Calculated properties

When CdC₄N₂H₄Cl₂ in C2/m is calculated with r²SCAN+rVV10, the absolute value of eQV_zz/h at the nitrogen nucleus is 4.07 MHz, the highest ν_NQR(N) is 3.54 MHz, the H-site Vzz is 2.75 ×10²¹ V/m², the electric field gradient asymmetry η at the hydrogen nucleus is 0.06, the absolute value of eQV_zz/h at the hydrogen nucleus is 0.190 MHz and the highest ν_NQR(H) is 0.145 MHz.
When BaPdPtSb₂ in I4/mmm is calculated with r²SCAN+rVV10, the absolute value of eQV_zz/h at the palladium nucleus is 26.0 MHz and the highest ν_NQR(Pd) is 7.33 MHz.
We ran r²SCAN on ZrCo₂Ga₃ in P6/mmm and found that its absolute value of eQV_zz/h at the cobalt nucleus is 22.8 MHz, its highest ν_NQR(Co) is 4.86 MHz, its Ga-site Vzz is -9.56 ×10²¹ V/m², its electric field gradient asymmetry η at the gallium nucleus is 0.53, its absolute value of eQV_zz/h at the gallium nucleus is 39.5 MHz and its highest ν_NQR(Ga) is 20.7 MHz.
We ran r²SCAN on BaAg9In4 in I4/mcm and found that its absolute value of eQV_zz/h at the indium nucleus is 97.2 MHz and its highest ν_NQR(In) is 16.2 MHz.
We ran r²SCAN on Lu(IO₃)F₂ in C2 and found that its absolute value of eQV_zz/h at the iodine nucleus is 958 MHz and its highest ν_NQR(I) is 287 MHz.
We ran r²SCAN on Hf₃CoAl₃Si₂ in P6̄2m and found that its absolute value of eQV_zz/h at the cobalt nucleus is 8.79 MHz, its highest ν_NQR(Co) is 1.88 MHz, its Al-site Vzz is -1.90 ×10²¹ V/m², its electric field gradient asymmetry η at the aluminum nucleus is 0.11, its absolute value of eQV_zz/h at the aluminum nucleus is 6.74 MHz and its highest ν_NQR(Al) is 2.02 MHz.
When Sc₆RuIn₂ in P6̄2m is calculated with r²SCAN, the absolute value of eQV_zz/h at the indium nucleus is 337 MHz and the highest ν_NQR(In) is 56.2 MHz.
When Pb₂In₃SbS₈ in R3m is calculated with r²SCAN+rVV10, the absolute value of eQV_zz/h at the antimony nucleus is 276 MHz and the highest ν_NQR(Sb) is 82.8 MHz.
When LaNiPdP₂ in P4/nmm is calculated with r²SCAN, the absolute value of eQV_zz/h at the nickel nucleus is 1.79 MHz and the highest ν_NQR(Ni) is 0.893 MHz.
We ran r²SCAN on Na2GeIr2S6 in C2/m and found that its absolute value of eQV_zz/h at the germanium nucleus is 29.0 MHz and its highest ν_NQR(Ge) is 4.75 MHz.
When MgSO3 in Pnma is calculated with r²SCAN, the absolute value of eQV_zz/h at the sulfur nucleus is 32.0 MHz and the highest ν_NQR(S) is 16.1 MHz.
When Mn(SO4)F in C2/c is calculated with r²SCAN+U, the absolute value of eQV_zz/h at the sulfur nucleus is 2.90 MHz, the highest ν_NQR(S) is 1.46 MHz, the F-site Vzz is 14.6 ×10²¹ V/m² and the electric field gradient asymmetry η at the fluorine nucleus is 0.28.
When Be2Am2GeO7 in P-421m is calculated with r²SCAN, the absolute value of eQV_zz/h at the germanium nucleus is 9.37 MHz and the highest ν_NQR(Ge) is 1.56 MHz.
When Ba₂LaCu₅S₆ in C2/m is calculated with r²SCAN, the absolute value of eQV_zz/h at the lanthanum nucleus is 16.3 MHz and the highest ν_NQR(La) is 3.50 MHz.
We ran r²SCAN on Ba2Zn3GaAl4 in P-4m2 and found that its absolute value of eQV_zz/h at the gallium nucleus is 25.3 MHz and its highest ν_NQR(Ga) is 12.6 MHz.
We ran r²SCAN+U on Cu2CrF6 in Pnnm and found that its absolute value of eQV_zz/h at the chromium nucleus is 5.81 MHz and its highest ν_NQR(Cr) is 2.93 MHz.